DFT results

SnGe4Si3 (space group P-43m) by r2SCAN+rVV10 → cell volume V 182.2 Å³, number of atoms in the cell 8
Cs2LiAgBr2Cl2 (space group No. 25) by r2SCAN meta-GGA → unit cell volume 260.0 Å³, number of atoms in the cell 8
Ca2MgPbGe2 (space group No. 115) by PBEsol+D3(BJ) → cell volume V 155.0 Å³, number of formula units Z 1, volume per atom 25.84 Å³
Cu5Sn (space group No. 10) by MACE-MPA-0 (machine-learned potential) → volume of the conventional unit cell (Z = 1) 81.62 Å³
gadolinium gallium garnet (Gd3Ga5O12) by B3LYP → volume of the unit cell 1949 Å³, number of atoms in the cell 160
GdIr2Ga2 (space group No. 139) by r2SCAN meta-GGA → volume of the conventional unit cell 178.9 Å³, number of atoms in the cell 10, volume per atom 17.89 Å³
Ta4WRu (space group No. 123) by DFT (PBEsol) → unit cell volume (Z = 1) 99.06 Å³
Ba2ZnBi2 (space group No. 72) by r2SCAN+rVV10 → volume of the unit cell 744.4 Å³, number of atoms in the cell 20